Computed values

According to r²SCAN, Cs3TlTe2O8 in #164 has a main component Vzz of the EFG tensor at Tl of -2.65 ×10²¹ V/m², a Tl-site field-gradient asymmetry parameter of 0.00, a main component Vzz of the EFG tensor at Te of -3.97 ×10²¹ V/m² and a Te-site field-gradient asymmetry parameter of 0.00.
At the r²SCAN level, Hg4InBr in #2 shows a main component Vzz of the EFG tensor at In of 6.46 ×10²¹ V/m², an In-site field-gradient asymmetry parameter of 0.48, an absolute value of eQV_zz/h at the indium nucleus of 121 MHz, a max. NQR freq. (In) of 19.7 MHz, a main component Vzz of the EFG tensor at Br of 7.35 ×10²¹ V/m² and a Br-site field-gradient asymmetry parameter of 0.06.
According to r2SCAN+rVV10, NaTlSrI4 in #74 has a main component Vzz of the EFG tensor at Sr of 4.31 ×10²¹ V/m², a Sr-site field-gradient asymmetry parameter of 0.62, an absolute value of eQV_zz/h at the strontium nucleus of 31.8 MHz and a max. NQR freq. (Sr) of 5.13 MHz.
According to r²SCAN, Mg2CoNiGe2 in #72 has a main component Vzz of the EFG tensor at Ge of -2.46 ×10²¹ V/m², a Ge-site field-gradient asymmetry parameter of 0.12, an absolute value of eQV_zz/h at the germanium nucleus of 11.7 MHz and a max. NQR freq. (Ge) of 1.94 MHz.
According to r²SCAN, Y8IrAg2 in #12 has a main component Vzz of the EFG tensor at Ag of -9.56 ×10²¹ V/m² and an Ag-site field-gradient asymmetry parameter of 0.53.
At the r2SCAN+rVV10 level, C8H20I4N2Pb in #14 shows a main component Vzz of the EFG tensor at N of 1.28 ×10²¹ V/m², a N-site field-gradient asymmetry parameter of 0.34, an absolute value of eQV_zz/h at the nitrogen nucleus of 0.634 MHz, a max. NQR freq. (N) of 0.529 MHz, a main component Vzz of the EFG tensor at Pb of -7.85 ×10²¹ V/m² and a Pb-site field-gradient asymmetry parameter of 0.21.
According to r²SCAN, Li3CuH4 in #31 has a main component Vzz of the EFG tensor at Cu of -0.68 ×10²¹ V/m², a Cu-site field-gradient asymmetry parameter of 0.68, an absolute value of eQV_zz/h at the copper nucleus of 3.63 MHz and a max. NQR freq. (Cu) of 1.95 MHz.
At the r²SCAN level, Sc2ZrFe in #44 shows a main component Vzz of the EFG tensor at Zr of 6.56 ×10²¹ V/m², a Zr-site field-gradient asymmetry parameter of 0.50, an absolute value of eQV_zz/h at the zirconium nucleus of 27.9 MHz, a max. NQR freq. (Zr) of 8.02 MHz, a main component Vzz of the EFG tensor at Fe of -4.17 ×10²¹ V/m² and a Fe-site field-gradient asymmetry parameter of 0.52.
At the r²SCAN level, HfTi4Bi in #12 shows a main component Vzz of the EFG tensor at Hf of 31.7 ×10²¹ V/m², a Hf-site field-gradient asymmetry parameter of 0.06, an absolute value of eQV_zz/h at the hafnium nucleus of 2580 MHz, a max. NQR freq. (Hf) of 553 MHz, a main component Vzz of the EFG tensor at Bi of -7.84 ×10²¹ V/m² and a Bi-site field-gradient asymmetry parameter of 0.20.
According to r2SCAN+rVV10, C12H12CoN10O2S2 in P21/c has a main component Vzz of the EFG tensor at Co of -12.1 ×10²¹ V/m², a Co-site field-gradient asymmetry parameter of 0.94, an absolute value of eQV_zz/h at the cobalt nucleus of 122 MHz, a max. NQR freq. (Co) of 23.7 MHz, a main component Vzz of the EFG tensor at O of -13.1 ×10²¹ V/m² and an O-site field-gradient asymmetry parameter of 0.75.
According to r2SCAN+rVV10, Y5AgSe8 in #216 has a main component Vzz of the EFG tensor at Ag of 0.00 ×10²¹ V/m².
According to r2SCAN+U, DyCrTeO6 in #163 has a main component Vzz of the EFG tensor at O of 9.72 ×10²¹ V/m², an O-site field-gradient asymmetry parameter of 0.71, an absolute value of eQV_zz/h at the oxygen nucleus of 6.02 MHz and a max. NQR freq. (O) of 1.67 MHz.